Calculated properties

According to DFT (LDA), NbCuNi (No. 28) (2 + 2 superlattice) has a DOS near EF (about ±0.4 eV) of 1.308 states/eV per atom.
At the r2SCAN+SOC level, mobile holes (h⁺) in 3R-MoTe₂ (remark: The undoped crystal's own electrons and holes change the coefficient by 10 μV/K or more up to 10¹⁹ per cm³ at 900 K, and the second set's often at heavier doping and lower temperature too. Those values hang on the gap, and on giving electrons and holes the same relaxation time. r2SCAN usually makes a gap too narrow. HSE06 gives these bands a gap of 1.18 eV) shows a S (900 K, doping 1e+18 cm⁻³) of 50 μV/K, a S (900 K, doping 1e+19 cm⁻³) of 503 μV/K, a S (900 K, doping 1e+20 cm⁻³) of 358 μV/K and a S (900 K, doping 1e+21 cm⁻³) of 176 μV/K.